[MACE-MPA-0 (machine-learned potential)] AuCo2InSn4 in P-3m1: volume = 20.9 Å³/atom
[r2SCAN meta-GGA] orthorhombic Sr2SnGe2 in #65: resistivity–mean free path product along the worst axis = 29.0 ×10⁻¹⁶ Ω m²